Simulation summary

crystal & space group & theory & result \\
\hline
Sn3Mg3Se4Te2 & C2/m & DFT-PBEsol & unit cell volume 611.3 Å³; number of formula units Z 2; volume per atom 25.47 Å³ \\
ZnInAlS4 (zinc indium aluminum sulfide) & R3m & PET-MAD-S 1.6 (machine-learned potential) & unit cell volume (hexagonal axes) 429.1 Å³; number of atoms in the cell 21 \\
InZr3N5 & P-1 & DFT (r2SCAN) & unit cell volume (Z = 8) 977.0 Å³ \\
SnCo10Ge2O16 & R-3m & r2SCAN+U & unit cell volume (hexagonal axes, 87 atoms) 910.0 Å³; volume per atom 10.46 Å³ \\
Ta-W compound TaW & Cmmm & DFT (LDA) & unit cell volume 64.48 Å³; number of formula units Z 2; volume per atom 16.12 Å³ \\
Pt3NiO4 (platinum nickel oxide) & R-3 & PBE+U & unit cell volume (hexagonal axes) 567.4 Å³; number of atoms in the cell 48 \\
Al2ZnB2ON4 & P2_1 & DFT (r2SCAN) & unit cell volume 781.6 Å³; number of atoms in the cell 80; volume per atom 9.770 Å³ \\
Cu2FCl & P4/mmm & PET-OMAD-S (machine-learned potential) & unit cell volume (Z = 1) 54.06 Å³; volume per atom 13.51 Å³ \\
Ir2K2Te3Se & Cm & DFT-PBEsol & unit cell volume 422.8 Å³; number of formula units Z 2 \\
Rh2MnSi (rhodium manganese silicide) & P4/mmm & DFT (r2SCAN) & unit cell volume (4 atoms) 53.00 Å³; volume per atom 13.25 Å³ \\
LiPd2As (lithium palladium arsenide) & Fm-3m & PBE+rVV10L & unit cell volume (Z = 4) 228.9 Å³ \\
SmAuGa & Pnma & DFT (r2SCAN) & unit cell volume (Z = 4) 256.8 Å³ \\
ZrTaN2 & P-3m1 & DFT-PBEsol & unit cell volume 45.55 Å³; number of atoms in the cell 4; volume per atom 11.39 Å³ \\
CdCu2SiO4 & C2/m & vdW-DF & unit cell volume 200.7 Å³; number of atoms in the cell 16 \\
SrMgIrGa & R3m & r2SCAN-L & unit cell volume (hexagonal axes) 282.5 Å³; number of formula units Z 3; volume per atom 23.54 Å³ \\
Hf2N2S & Immm & DFT-PBEsol & unit cell volume (10 atoms) 163.7 Å³ \\
rubidium cobalt fluoride & P4/mmm & PET-OMat-S (machine-learned potential) & unit cell volume (5 atoms) 73.15 Å³; volume per atom 14.63 Å³ \\
WMoC (tungsten molybdenum carbide) & P2_13 & DFT-PBE & unit cell volume (Z = 4) 148.4 Å³; volume per atom 12.37 Å³ \\
ZrZn3 & P63/mmc & MACE-MPA-0 (machine-learned potential) & unit cell volume 132.4 Å³; number of formula units Z 2; volume per atom 16.55 Å³ \\
KCuUSe4 (potassium copper uranium selenide) & P2_1/m & r2SCAN+rVV10 & unit cell volume 348.2 Å³; number of formula units Z 2 \\
LiSbTi2O6 & R3 & MACE-MPA-0 (machine-learned potential) & unit cell volume (hexagonal axes) 356.8 Å³; number of atoms in the cell 30 \\
Ge4Te3I2 & P-3m1 & r2SCAN+rVV10 & unit cell volume 263.3 Å³; number of formula units Z 1; volume per atom 29.26 Å³ \\
demicheleite-(I) (bismuth sulfide iodide) & Pnma & r2SCAN+D4 & unit cell volume 377.4 Å³; number of formula units Z 4 \\
Ta-Hf-Ru compound Ta6HfRu & Fmmm & MACE-MPA-0 (machine-learned potential) & unit cell volume 571.7 Å³; number of atoms in the cell 32; volume per atom 17.86 Å³ \\